First-principles data

Within DFT (r2SCAN), the (011) facet of LaYNiPd in Amm2 (terminated by half a layer of Y over La) is found to have a WF of 2.69 eV.
Within r²SCAN+rVV10, the (100) facet of Ca2ScHfBi4 in P2/m (terminated by half a layer of Bi over Bi and CaHf) is found to have a WF of 4.49 eV.
The (001) facet of HfCoSi in Pnma (7.0 Å film) was studied in BEEF-vdW, where its WF equals 3.93 eV.
The (10-12) facet of YAgSn in P63mc (terminated by Sn over Ag and 2 Y) was studied in DFT (r2SCAN), where its WF equals 4.00 eV.